| crystal | functional | interfacial spacing d [Å] |
|---|---|---|
| ruthenium aluminide (110)–magnesium oxide (110) (rock salt type) interface | r2SCAN+rVV10 | 2.21 |
| Bi(0001) on TiO2(001) (brookite structure) | r2SCAN+rVV10 | 2.53 |
| silver(111)–K-ended potassium magnesium fluoride (001) (cubic perovskite type) interface | r2SCAN+rVV10 | 3.22 |
| V(110) on AlF3(01−12) (rhombohedral trifluoride structure) | r2SCAN+rVV10 | 1.42 |
| molybdenum(110)–beryllium aluminate (100) (olivine type) interface | r2SCAN+rVV10 | 1.71 |
| Pt<sub>3</sub>Sn(111)–gallium phosphate (01−12) (berlinite type) interface | r2SCAN+rVV10 | 2.19 |
| aluminum(001)–lithium fluoride (110) (rock salt type) interface | r2SCAN+rVV10 | 2.34 |
| iridium(111)–molybdenum mononitride (10−11) (δ-MoN type) interface | r2SCAN+rVV10 | 1.99 |
| palladium(111)–calcium tungstate (001) (scheelite type) interface | r2SCAN+rVV10 | 2.27 |